Compound	Space group	Case	Functional	Result
La6Zn5Sb	Cmmm	-	r2SCAN	unscreened plasma energy of free electrons 2.38 eV; least unscreened plasma energy over polarisations 2.23 eV; lowest plasmon 12.12 eV; plasmonic quality −ε1/ε2 at 633 nm 0.38; sunlight absorbed by an opaque piece 40 %; daylight through a 10 nm film 26 %
tetragonal FeIr4Al3	P4/mmm	-	r2SCAN	states at Fermi level with spin-orbit coupling 0.30 per eV per atom; cohesive energy with spin-orbit coupling 5.92 eV/atom
hexagonal SrNiO3	-	-	r2SCAN	energy above hull 17 meV/atom; cohesive energy 4.93 eV/atom; density 5.44 g/cm³
FeSi-type RuSi	P213	boron dopant on a silicon site, in the growth environment that most promotes this defect	r²SCAN with HSE06 band edges	formation energy with Fermi level at valence band top (charge 0) 1.52 eV; formation energy with Fermi level at valence band top (charge -1) 1.53 eV